DFT results

Q: What does r2SCAN give for HLi2PSr (Cmcm, no. 63)?
A: The energy above hull is 11 meV/atom, the cohesive energy is 3.01 eV/atom and the density is 2.73 g/cm³.

Task: estimate the r2SCAN+rVV10 result for Cs3I6In2Tl (C2/m, no. 12).
Answer: energy above hull 63 meV/atom, cohesive energy 2.69 eV/atom, density 4.54 g/cm³ and formation energy with spin-orbit coupling -1.106 eV/atom

Task: estimate the r2SCAN result for BaBi6O20P4 (P-1, no. 2).
Answer: energy above hull 0.0 meV/atom, cohesive energy 4.87 eV/atom, density 7.00 g/cm³ and formation energy with spin-orbit coupling -1.994 eV/atom

Task: estimate the r2SCAN result for Na2S3Zn2 (C2/c, no. 15).
Answer: energy above hull 2 meV/atom, cohesive energy 3.12 eV/atom and density 3.19 g/cm³

Task: estimate the r2SCAN+U result for CaCo2La3O8 (Cm, no. 8).
Answer: energy above hull 11 meV/atom and density 6.31 g/cm³

Task: estimate the r2SCAN+rVV10 result for Cs8I5Br3 (R-3m).
Answer: energy above hull 47 meV/atom, cohesive energy 2.97 eV/atom, density 3.80 g/cm³ and formation energy with spin-orbit coupling -1.843 eV/atom

Task: estimate the r2SCAN+rVV10 result for AgAsBa (I41md, no. 109).
Answer: energy above hull 42 meV/atom, cohesive energy 3.72 eV/atom and density 6.47 g/cm³

Q: What does r2SCAN+rVV10 give for Rb4ScTe8Y3 (R-3m, no. 166)?
A: The energy above hull is 6 meV/atom, the cohesive energy is 4.15 eV/atom, the density is 4.82 g/cm³ and the formation energy with spin-orbit coupling is -1.600 eV/atom.

As measured, PbGe4O9 (otjisumeite) has a density of 5.77 g/cm³ (single crystal, calculated from X-ray cell).
Task: estimate the r2SCAN result for PbGe4O9 (P321).
Answer: energy above hull 23 meV/atom, cohesive energy 4.87 eV/atom, density 5.93 g/cm³ and formation energy with spin-orbit coupling -1.706 eV/atom

Task: estimate the r2SCAN result for ordered In0.125Al0.875N (Cm, no. 8).
Answer: energy above hull 46 meV/atom, cohesive energy 5.51 eV/atom and density 3.92 g/cm³

Task: estimate the r2SCAN+U+rVV10 result for C6H18N2O10Te2V2 (P21/c, no. 14).
Answer: energy above hull 208 meV/atom, density 2.85 g/cm³ and formation energy with spin-orbit coupling -0.746 eV/atom

Task: estimate the r2SCAN+rVV10 result for Tl3Hg2USe6 (C2/m).
Answer: energy above hull 18 meV/atom, cohesive energy 3.21 eV/atom, density 8.35 g/cm³ and formation energy with spin-orbit coupling -0.625 eV/atom

Task: estimate the r2SCAN+rVV10 result for F5NbO2 (Imm2, no. 44).
Answer: energy above hull 67 meV/atom, cohesive energy 4.58 eV/atom and density 3.03 g/cm³

Q: What does r2SCAN+rVV10 give for K5Cl4F (I4/mmm)?
A: The energy above hull is 49 meV/atom, the cohesive energy is 3.45 eV/atom and the density is 2.09 g/cm³.

Task: estimate the r2SCAN+rVV10 result for GdSe4Tl (P4/nbm, no. 125).
Answer: energy above hull 0.0 meV/atom, cohesive energy 3.96 eV/atom, density 7.00 g/cm³ and formation energy with spin-orbit coupling -1.026 eV/atom

Q: What does r2SCAN+rVV10 give for KPaS4Tl2 (P2/m, no. 10)?
A: The energy above hull is 14 meV/atom, the cohesive energy is 4.36 eV/atom, the density is 5.97 g/cm³ and the formation energy with spin-orbit coupling is -1.229 eV/atom.

Q: What does r2SCAN give for CaZr2TeO8 (Cmmm)?
A: The energy above hull is 63 meV/atom, the cohesive energy is 6.00 eV/atom, the density is 5.16 g/cm³ and the formation energy with spin-orbit coupling is -2.788 eV/atom.

Task: estimate the r2SCAN result for GdLiPtSn (F-43m, no. 216).
Answer: energy above hull 0.0 meV/atom, cohesive energy 4.58 eV/atom, density 10.35 g/cm³ and formation energy with spin-orbit coupling -0.937 eV/atom

Q: What does r2SCAN+rVV10 give for CsKS3Ti (C2/c, no. 15)?
A: The energy above hull is 32 meV/atom, the cohesive energy is 4.24 eV/atom and the density is 3.05 g/cm³.

Q: What does r2SCAN+rVV10 give for C13H18Cl2FeN4O (P1)?
A: The energy above hull is 175 meV/atom, the cohesive energy is 4.63 eV/atom and the density is 1.59 g/cm³.

Task: estimate the r2SCAN result for Al2Ir2MgNiTi2 (P-4m2, no. 115).
Answer: energy above hull 24 meV/atom, cohesive energy 5.42 eV/atom, density 8.96 g/cm³ and formation energy with spin-orbit coupling -0.769 eV/atom

Task: estimate the r2SCAN result for Cs2NaVO4 (P21/m).
Answer: energy above hull 0.0 meV/atom, cohesive energy 4.69 eV/atom and density 4.32 g/cm³

Q: What does r2SCAN+rVV10 give for C9H16N2O6 (Cc, no. 9)?
A: The energy above hull is 141 meV/atom, the cohesive energy is 4.56 eV/atom and the density is 1.53 g/cm³.

Q: What does r2SCAN give for K2LiCu3F12 (C2)?
A: The energy above hull is 25 meV/atom, the cohesive energy is 3.59 eV/atom and the density is 3.34 g/cm³.